DFT results

According to r2SCAN, orthorhombic Al₃NiSc (Pnma) has a 3d orbital population per Sc atom (occupied states) of 1.9, a normalized first moment of the occupied Sc 3d projected density of states about E_F of -1.66 eV, a 3d orbital population per Ni atom (occupied states) of 8.9, a normalized first moment of the occupied Ni 3d projected density of states about E_F of -2.54 eV, a 3p orbital population per Al atom (occupied states) of 2.3 and a normalized first moment of the occupied Al 3p projected density of states about E_F of -3.48 eV.
At the HSE06 level, Ca2Ti2S3O3 (Fmm2) (remark: doubtful: it includes the strain energy of another functional's geometry) shows an E_form of -2.43 eV/atom.